Calculated properties

Within r2SCAN meta-GGA, P on Ga's site in amorphous InGaZnO4 (mean over sites) (remark: the same calculation in HSE06 failed its lab check; a learned potential made the glass; only 1 of 6 sites gave a value) is found to have a (2+/+) double donor level above the valence band of 1.87 eV and a (+/0) donor level above the valence band of 1.83 eV.